Simulation summary

Task: estimate the GGA-PBEsol result for HgZn3STe3 [P3m1] (+0.8% biaxial strain in the (10-10) plane) (remark: without LO-TO splitting).
Answer: highest Γ-point phonon frequency 298 cm^-1